Calculated properties

| Compound | Symmetry | System | Functional | Result |
|---|---|---|---|---|
| rhombohedral ordered Si0.5Ge0.5 | R-3m | - | DFT (PBE) | frequency of the lowest Γ-point optical mode (negative values denote imaginary frequencies) 84.89 cm-1 |
| trigonal WSiC2 | P3m1 | - | DFT (PBEsol) | frequency of the lowest Γ-point optical mode (negative values denote imaginary frequencies) 57.84 cm-1 |
| cubic NiCu2Pt | F-43m | - | EAM (force field) | frequency of the lowest Γ-point optical mode (negative values denote imaginary frequencies) 161.5 cm-1 |
| monoclinic Au2As2S3TeSe2 | Cm | - | PET-OMAD-S (machine-learned potential) | frequency of the lowest Γ-point optical mode (negative values denote imaginary frequencies) 12.05 cm-1 |
| tetragonal Ge2Si | I41/amd | +1% equibiaxial strain in (001) | DFT (PBEsol) | frequency of the lowest Γ-point optical mode (negative values denote imaginary frequencies) 81.33 cm-1; lattice thermal conductivity (κxx + κyy + κzz)/3 at 300 K 48.46 W/(m·K); κL perpendicular to c at 300 K 55.01 W/(m·K); average lattice thermal conductivity of the isotopically pure crystal at 300 K 58.04 W/(m·K) |
| orthorhombic RePt | Pmma | - | DFT (PBE) | frequency of the lowest Γ-point optical mode (negative values denote imaginary frequencies) 73.61 cm-1 |
| rock-salt scandium(III) nitride | Fm-3m | +1.5% equibiaxial strain in (001) | DFT (PBEsol) | frequency of the lowest Γ-point optical mode (negative values denote imaginary frequencies) 252.6 cm-1 |
| TaSi7C8 | P3m1 | - | PET-OMAD-S (machine-learned potential) | frequency of the lowest Γ-point optical mode (negative values denote imaginary frequencies) 53.62 cm-1 |
| rock-salt strontium monoselenide | Fm-3m | -3% equibiaxial strain in (001) | DFT (PBEsol) | frequency of the lowest Γ-point optical mode (negative values denote imaginary frequencies) 120.3 cm-1; lattice thermal conductivity (κxx + κyy + κzz)/3 at 300 K 19.39 W/(m·K); κL perpendicular to c at 300 K 22.48 W/(m·K); lattice thermal conductivity κL along c at 300 K 13.20 W/(m·K); average lattice thermal conductivity of the isotopically pure crystal at 300 K 20.59 W/(m·K) |
| trigonal discandium carbide (Sc2C) | P-3m1 | - | DFT (PBEsol) | frequency of the lowest Γ-point optical mode (negative values denote imaginary frequencies) 211.0 cm-1 |
| rhombohedral calcium subnitride (Ca2N) | R-3m | +0.75% equibiaxial strain in (0001) | PET-OMAD-S (machine-learned potential) | frequency of the lowest Γ-point optical mode (negative values denote imaginary frequencies) 174.5 cm-1 |
| alpha-titanium | P63/mmc | -1.6% equibiaxial strain in (0001) | PET-MAD-S 1.6 (machine-learned potential) | frequency of the lowest Γ-point optical mode (negative values denote imaginary frequencies) 121.7 cm-1 |